Task: estimate the rigid-ion Morse (force field) result for ZrSi3O8 (Fmm2).
Answer: unit cell volume (48 atoms) 1017 Å³

Q: What does CHGNet 0.3.0 (machine-learned potential) give for lanthanum pyrosilicate (C2/m)?
A: The unit cell volume is 330.2 Å³ and the number of atoms in the cell is 22.